DFT results

Within r²SCAN, Rh5In3 (Cmmm) is found to have an occupation n_4d per Rh atom of 8.4, an occupied Rh 4d band centre relative to E_F of -2.20 eV, an occupation n_5s per In atom of 1.0, an occupied In 5s band centre relative to E_F of -6.54 eV, an occupation n_5p per In atom of 2.0 and an occupied In 5p band centre relative to E_F of -3.74 eV.

LaMg₃Zn₂ (No. 12) was studied in r²SCAN, where its electric field gradient (EFG) V_zz at lanthanum nuclei equals 4.94 ×10²¹ V/m², its η_Q(La) equals 0.08, its La NQCC (absolute value) equals 24.6 MHz and its max. NQR freq. (La) equals 5.26 MHz.

Ga₂K₂O₉P₂ (No. 2) was studied in r²SCAN, where its first-neighbor distance r(P–O) equals 1.49 Å, its first-neighbor distance r(Ga–O) equals 1.76 Å and its first-neighbor distance r(K–O) equals 2.68 Å.

As₄Ba₈Br₃Cl (No. 166) was studied in r2SCAN+rVV10, where its V/N equals 38 A^3/atom.

Within r²SCAN, maleevite (B₂BaO₈Si₂) (T = 600 K) is found to have a 50% thermal conductivity accumulation frequency of 59 cm-1 and a 90% thermal conductivity accumulation frequency of 463 cm-1.

Within r²SCAN, DyPdSb (No. 186) is found to have an interband imaginary permittivity ε″ at 3 eV of 15 and an interband imaginary permittivity ε″ at 5 eV of 11.

HgMg₃Se₄ (No. 215) (T = 300 K) was studied in r2SCAN+rVV10, where its frequency below which phonons contribute 50% of κ_L in 100 nm grains equals 67 cm-1 and its frequency below which phonons contribute 90% of κ_L in 100 nm grains equals 109 cm-1.

ClPo (No. 12) was studied in r2SCAN+rVV10, where its electron effective mass along the b axis equals 0.11 m_0, its electron effective mass along a equals 0.31 m_0 and its conduction-band effective mass normal to the (001) plane equals 5.0 m_0.

Within HSE06, Cl₂IIn (No. 12) is found to have a calculated direct band gap of 3.56 eV, a calculated electronic band gap E_g with SOC included of 3.17 eV and a calculated direct gap E_g,dir with spin-orbit coupling included of 3.36 eV.

Within r²SCAN, Cu₃Te₂ (No. 99) is found to have a width of the energy range where the principal components of Re ε differ in sign of 0.00 eV and a ⟨ε_2^inter⟩ (800–2500 nm) of 13.

Within r2SCAN+rVV10, GeHfS₄ (No. 36) is found to have a bulk elastic modulus of 33 GPa.

Within r2SCAN + spin-orbit coupling, BaLa₂N₄Ti (No. 63) (remark: The undoped crystal's own electrons and holes change the coefficient by 10 μV/K or more up to 10¹⁸ per cm³ at 900 K, and the second set's often at heavier doping and lower temperature too. Those values hang on the gap, and on giving electrons and holes the same relaxation time. r2SCAN usually makes a gap too narrow. HSE06 gives these bands a gap of 1.95 eV) is found to have an intrinsic σ/τ along the a axis at 900 K of 0.0062 ×10¹⁸ per Ω m s, a relaxation-time-normalized electrical conductivity of the undoped crystal parallel to the b axis at 900 K of 0.0039 ×10¹⁸ per Ω m s and an intrinsic σ/τ along c at 900 K of 0.0040 ×10¹⁸ per Ω m s.

Within r2SCAN+U, NiO₂Se (No. 1) is found to have a mean Ni Bader volume of 10.9 Å³, a mean Se Bader volume of 19.5 Å³ and a mean O Bader volume of 13.7 Å³.

Ca₂CuO₂Cl₂ (CCOC) (No. 139) was studied in r2SCAN+U, where its average net Bader charge per Ca atom equals 1.60 e, its average net Bader charge per Cu atom equals 1.11 e, its average net Bader charge per O atom equals -1.34 e and its average net Bader charge per Cl atom equals -0.82 e.

Within GGA-PBEsol, Cu₂GaInS₄ (No. 82) is found to have a V/N of 19 A^3/atom.

NaH₂AsO₄·H₂O (No. 19) was studied in HSE06, where its calculated bandgap energy equals 6.1 eV.

Cu₂GeSTe₂ (No. 44) was studied in SG4 (remark: doubtful: it includes the strain energy of another functional's geometry), where its enthalpy of formation equals -0.1 eV/atom.

Br₆CaInY (No. 163) was studied in r2SCAN+rVV10, where its Br NQCC (absolute value) equals 66.3 MHz and its max. NQR freq. (Br) equals 35.8 MHz.

Ti2TaVN6 (Pmn21) was studied in r²SCAN, where its calculated bandgap energy equals 0.0 eV.

Within r²SCAN, C₃FeY₃ (No. 63) is found to have an average net Bader charge per Y atom of 1.71 e, an average net Bader charge per Fe atom of 0.29 e and an average net Bader charge per C atom of -1.81 e.

Within HSE06, PdO₂ (palladium(IV) oxide) (No. 164) is found to have a calculated bandgap energy of 2.4 eV.

Al₈Fe₄Zr (No. 139) was studied in r²SCAN, where its ρ_calc equals 4.81 g/cm3, its E_compound − E_competing phases equals -30 meV atom⁻¹, its cohesion energy equals 4.46 eV/atom and its Fermi-level density of states equals 0.42 per eV per atom.

Within HSE06, AgSbSn(110) surface (No. 216) (11.9 Å slab) (remark: doubtful: it includes the strain energy of another functional's geometry) is found to have a surface energy σ of 0.4 J/m2.

Fm-3m Au(111) on I41/amd YPO4(110) was studied in r2SCAN+rVV10 (remark: this method failed a lab check: work of separation), where its work of separation (WoS) equals 0.577 J/m2.

Within r²SCAN, FeIr2 (C2/m) is found to have an enthalpy of formation of -0.1 eV/atom.

Within Boltzmann equation in r2SCAN+U, Sm7Mn9O28 (Pm) (temperature: 300) (remark: without scattering by spins) is found to have an average lattice thermal conductivity at 300 K (r2SCAN+U) of 1.85 W/mK, a lattice thermal conductivity along the least conductive direction at 300 K (BTE, r2SCAN+U) of 1.72 W/mK and a ratio of κ_ph along the most conductive direction to that along the least conductive (300 K, Boltzmann equation, r²SCAN+U) of 1.18.

Within r2SCAN+rVV10, BiSbTe₃ (No. 10) is found to have a ρ_calc of 6.97 g/cm3, an E_compound − E_competing phases of 0 meV atom⁻¹ and a cohesion energy of 2.77 eV/atom.

Within r²SCAN, MnPd₈Zn₂ (No. 71) is found to have a bare plasma frequency ω_pl of 3.33 eV, a r.m.s. Fermi speed of 3.50 ×10⁵ m/s, a ρλ of 18.7 ×10⁻¹⁶ Ω m², a lowest free-carrier plasma energy of 2.92 eV, a largest principal value of ω_p of 3.72 eV and a product of resistivity and electron mean free path along the most favourable axis of 15.3 ×10⁻¹⁶ Ω m².

Within r²SCAN, Nb₅Ru (No. 123) (remark: metallic, and in good metals electrons carry most of the heat) is found to have an electron thermal conductivity k_e at 300 K (WF law) of 55 W/mK, a bulk modulus divided by modulus of rigidity of 3.73, a compressional wave velocity of 5.46 km/s, a v_t of 2.43 km/s, an average elastic wave velocity v_m of 2.74 km/s, a θ_D of 316 K and an amorphous limit of the lattice thermal conductivity of 0.86 W/mK.

Ba₃GeO₅ (No. 140) was studied in r²SCAN, where its shear modulus equals 39.3 GPa, its Young's modulus (Y) equals 101 GPa, its Poisson ratio (ν) equals 0.28, its ρ_calc equals 6.02 g/cm3, its B equals 77.2 GPa and its universal anisotropy factor A_U equals 0.41. In experiments on Ba3GeO5 (tetragonal), the density is 5.79 g/cm³.

Cu₆Sn₅ (No. 15) was studied in LDA, where its elastic stiffness constant C33 equals 163 GPa, its elastic stiffness constant C44 equals 40.1 GPa and its elastic stiffness constant C66 equals 47.4 GPa.

Ta2NbAlB8 (P6/mmm) was studied in r²SCAN, where its Ta 5d PDOS at E_F (states/eV/Ta atom) equals 0.60, its Nb 4d PDOS at E_F (states/eV/Nb atom) equals 0.79, its Al 3p PDOS at E_F (states/eV/Al atom) equals 0.033 and its B 2p PDOS at E_F (states/eV/B atom) equals 0.090.